DFT results

cubic YZn(100)/orthorhombic SrSnO3(010) junction | r2SCAN+rVV10 | d_min (film–substrate): 2.10 Å | interface dipole potential: -0.19 eV
ordered InP0.5Sb0.5 (010) in P2_1/m, 8.3 Å thick film | HSE | WF: 4.39 eV